Task: estimate the PET-MAD-S 1.6+D3(BJ) (machine-learned potential) result for C6H5BrN2 [P-1, No. 2].
Answer: cell volume (28 atoms) 348.3 Å³